* β-sodium azide: DFT (PBEsol) hole conductivity effective mass (directional harmonic mean) 2.232 m_0, elastic stiffness constant C$_{11}$ 34.58 GPa, elastic stiffness constant C$_{12}$ 12.62 GPa, elastic stiffness constant C$_{13}$ 20.32 GPa, elastic stiffness constant C$_{33}$ 94.34 GPa
* hexagonal sodium antimonide (P6$_3$/mmc, no. 194): revPBE hole conductivity effective mass (directional harmonic mean) 0.231 m_0
* zinc-blende ZnSe (F-43m), at 1 GPa: PBE+D3(BJ) hole conductivity effective mass (directional harmonic mean) 0.231 m_0 [observed: ZnSe (zincblende, F-43m) at ambient pressure: hole mass = 0.6 m_e]
* Mg2GeO4 (Fd-3m), +2.25% biaxial strain in the (001) plane: DFT-LDA (remark: doubtful) hole conductivity effective mass (directional harmonic mean) 0.896 m_0
* pyrite FeS2 (Pa-3): DFT (PBEsol) (remark: doubtful) hole conductivity effective mass (directional harmonic mean) 2.895 m_0
* cubic boron phosphide, +2.4% (001) biaxial strain, out-of-plane dimension fixed: DFT (PBEsol) hole conductivity effective mass (directional harmonic mean) 0.266 m_0, E(ε) − E(0) 16.02 meV atom⁻¹, average in-plane normal stress (+ tensile, − compressive) 9.330 GPa
* germanium carbide (R$\bar{3}$m, no. 166), under uniaxial strain of +2.4% in the [0001] direction: DFT (PBEsol) (remark: doubtful: the gap is so narrow that the bands may be inverted) hole conductivity effective mass (directional harmonic mean) 0.303 m_0
* HgZnS$_2$ (P3m1, no. 156): PBEsol+D3(BJ) hole conductivity effective mass (directional harmonic mean) 0.187 m_0
* berndtite (tin disulfide) (P$\bar{3}$m1, no. 164), -3% (0001) biaxial strain, out-of-plane dimension fixed: PBE+rVV10L hole conductivity effective mass (directional harmonic mean) 0.534 m_0, E(ε) − E(0) 21.66 meV atom⁻¹, average in-plane normal stress (+ tensile, − compressive) -5.160 GPa
* rock-salt strontium oxide (Fm$\bar{3}$m, no. 225): DFT (PBEsol) hole conductivity effective mass (directional harmonic mean) 0.805 m_0, Hill-averaged shear modulus G$_H$ 59.46 GPa, E$_{VRH}$ 147.3 GPa, elastic stiffness constant C$_{11}$ 185.5 GPa, elastic stiffness constant C$_{12}$ 47.95 GPa [observed: shear modulus = 60.7 GPa (240 K, Hill average of single-crystal elastic constants), Young's modulus = 142.3 GPa (300 K, Hill average of single-crystal elastic constants), C11 = 170 GPa (rocksalt), C12 = 45 GPa (NaCl type, single crystal, 298 K)]
* Ca$_3$AsPO$_8$ (R3m, no. 160), uniaxial ε_[11$\bar{2}$0] = +3%, ε$_⊥$ = 0: DFT (PBEsol) (remark: doubtful) hole conductivity effective mass (directional harmonic mean) 2.950 m_0
* zinc-blende aluminum arsenide, under uniaxial strain of -2% in the [111] direction: TASK hole conductivity effective mass (directional harmonic mean) 0.305 m_0
* Li$_2$TaNbO$_6$ (R3, no. 146), under uniaxial strain of +2.4% in the [0001] direction: DFT-LDA hole conductivity effective mass (directional harmonic mean) 2.241 m_0, E(ε) − E(0) 4.022 meV atom⁻¹, uniaxial tensile stress (negative in compression) 5.286 GPa
* ZnSnO$_2$ (P4mm, no. 99): DFT (PBE) (remark: doubtful) hole conductivity effective mass (directional harmonic mean) 0.984 m_0
* Ge$_6$STe$_5$ (P1, no. 1): DFT (PBEsol) hole conductivity effective mass (directional harmonic mean) 0.162 m_0
* mercuric chloride, isolated sheet: DFT (PBE) hole conductivity effective mass (directional harmonic mean) 1.484 m_0
* Al2PSb (P-4m2), at 1 GPa: SCAN hole conductivity effective mass (directional harmonic mean) 0.256 m_0
* CuAu-ordered GaAlAs$_2$: DFT-LDA hole conductivity effective mass (directional harmonic mean) 0.162 m_0
* Sr$_2$PbHf$_3$O$_9$ (P4/mmm, no. 123), +2.4% shear deformation between [100] and [001]: DFT (PBE) hole conductivity effective mass (directional harmonic mean) 1.671 m_0, E(ε) − E(0) 1.995 meV atom⁻¹, shear stress component 1.878 GPa
* LaYAl$_2$O$_6$ (I$\bar{4}$2m, no. 121), biaxial ε$_∥$ = -1.5%, (001) plane: AM05 (remark: doubtful) hole conductivity effective mass (directional harmonic mean) 1.276 m_0
* MgZnO2 (P-4m2): SCAN hole conductivity effective mass (directional harmonic mean) 0.907 m_0
* c-boron nitride, under uniaxial strain of +2.4% in the [110] direction: non-SCC DFTB (tight binding) hole conductivity effective mass (directional harmonic mean) 0.685 m_0, E(ε) − E(0) 6.938 meV atom⁻¹, uniaxial tensile stress (negative in compression) 14.05 GPa
* MoSSe (Cm, no. 8), isolated sheet, layer count 2: rev-vdW-DF2 hole conductivity effective mass (directional harmonic mean) 1.321 m_0
* alpha-beryllium oxide, P = 3 GPa: DFT-LDA hole conductivity effective mass (directional harmonic mean) 1.053 m_0